At the DFT-r2SCAN level, ZrPt2Zn3 in P6/mmm shows a formation energy of -0.69 eV per atom.

According to DFT-HSE06, trigonal RuZrCl6 in P31m has a theoretical band gap E_g of 3.04 eV.

At the DFT-HSE06 level, the Hf(4f7/2) photoemission peak of tetragonal Hf3GeO8 in I-42m shows a binding energy relative to the valence band maximum of 13.69 eV.

At the r2SCAN with HSE06 band edges level, the Al_Mg defect in monoclinic HfMg2O4 in C2/m (remark: further charges may be stable) shows a 300 K emission peak width (FWHM) for capture of a VBM hole by the 0 charge state of 0.68 eV.

At the DFT-r2SCAN level, rhombohedral Sn2ZnNi4Y in R-3m shows a real part of the relative permittivity at 633 nm of -6.3 and an imaginary permittivity ε″ at 633 nm of 13.

At the DFT-r2SCAN level, rhombohedral RbTaF6 (rubidium hexafluorotantalate) in R-3 shows an electron density-of-states effective mass of 21 m_e, a 300 K effective density of conduction-band states N_C of 2.4e+21 cm⁻³, an energy separation to the next conduction band of 0.00 eV, a m_h* of 26 m_e, a m*_DOS,h of 33 m_e and a N_v at room temperature of 4.7e+21 cm⁻³.

At the the RPA on the volume (on r2SCAN's orbitals) level, rhombohedral Be15Cu2Zr2 in R-3m shows a V_0 (RPA) of 9.75 Å^3/atom.

According to DFT-HSE06, the (001) surface of Gd2WO6 in P212121 (ending in O over O, O and W, from the bulk band edges) has a CBM depth below vacuum of 3.76 eV.

At the DFT-r2SCAN level, orthorhombic Al3Mn2Ti3 in Immm shows a bulk modulus B of 98 GPa.

According to r2SCAN+SOC, conduction electrons in β-cadmium oxalate has a S (300 K, doping 1e+18 cm⁻³) of -745 uV/K, a S (300 K, doping 1e+19 cm⁻³) of -546 uV/K, a S (300 K, doping 1e+20 cm⁻³) of -350 uV/K and a S (300 K, doping 1e+21 cm⁻³) of -164 uV/K.

At the N12-SX level, a two-dimensional structure of monoclinic MgSb2F8 in C2/m (1 layer) shows a valence band maximum below the vacuum level of 7.55 eV.

At the DFT-r2SCAN level, monoclinic HfSi2O6 in C2/c (at 600 K) shows a lattice heat conductivity of 5.1 W/m-K, a phonon thermal conductivity of the isotopically pure crystal of 5.1 W/m-K, a phonon thermal conductivity for a grain size of 100 nm of 3.9 W/m-K, a phonon thermal diffusivity of 1.8 mm²/s, an isochoric heat capacity per unit volume of 2.82 MJ/(m³ K) and a mode-heat-capacity-weighted average anharmonic linewidth as a percentage of frequency of 2.5.

According to DFT-r2SCAN, the (100) surface of La2HfSe5 in Pnma (ending in Se over Se and 2 La, from the bulk band edges) has a valence band maximum below the vacuum level of 4.47 eV.

According to DFT-r2SCAN, orthorhombic GaWHf in Pmmn has a wavelength of the reflectance dip of 580 nm and a dip reflectance of 48 %.

According to DFT-r2SCAN, orthorhombic Sc3Ga2InN6 in Amm2 (+2% biaxial strain in the (001) plane) has a volume per atom of 13.1 Å^3/atom.

According to DFT-r2SCAN, rhombohedral Sr6YRhB6O18 in R-3 has a formation energy of -2.96 eV per atom.

At the r2SCAN with HSE06 band edges level, the Mg_i defect in monoclinic Mg3Ba2F10 in C2/m (remark: further charges may be stable) shows a 300 K emission peak width (FWHM) for capture of a VBM hole by the +1 charge state of 0.82 eV.

According to r2SCAN shifted to the HSE06 gap, double perovskite La2LiSbO6 has a refractive index at 24° from [001] at a wavelength of 589 nm of 1.99, a refractive index for 589 nm light polarised parallel to the b-axis of 2.01 and an index of refraction at 589 nm along a principal axis tilted 11° from a of 2.02.

According to r2SCAN+rVV10, tetragonal USrP2S8 in P42/mbc (at 300 K) has a wavenumber below which vibrational modes carry 50% of the heat current of 30 cm-1 and a wavenumber below which vibrational modes carry 90% of the heat current of 61 cm-1.

According to r2SCAN+rVV10 with HSE06 band edges, P-6m2 NbN(10-11) on Fdd2 Ba3P4(010) (remark: this method failed a lab check: a barrier's change between two metals on one substrate) has an electron barrier height of 0.58 eV and a hole barrier height of 0.49 eV.

According to r2SCAN+rVV10, GeSCl2 in Pnna has a B/G ratio of 1.35, a longitudinal wave velocity of 2.34 km s⁻¹, a shear-wave speed c_s of 1.43 km s⁻¹, a mean acoustic wave velocity of 1.58 km s⁻¹, a T_D of 157 K and a κ_min of 0.32 W/m-K.

According to r2SCAN+U, cubic Sn4Mn3CaO12 in Im-3 has an energy above the convex hull of 49 meV atom⁻¹, a ρ of 6.08 g/cm³ and a formation energy with SOC of -2.080 eV per atom.

At the r2SCAN+SOC level, tetragonal CuAlTe2 (copper aluminum ditelluride) in I-42d shows a number density of carriers of each sign without doping at 900 K of 6.5e+15 cm⁻³.

At the r2SCAN with HSE06 band edges level, the Ce_In defect in wurtzite indium nitride in P63mc (in equilibrium with the phases into which the crystal would decompose) (remark: further charges may be stable; Its formation energy is below zero at every Fermi level, so either the crystal takes up this defect in bulk, or a competing phase that would limit it isn't listed) shows a ΔH_f (E_F = E_VBM + E_g/2) of -0.45 eV.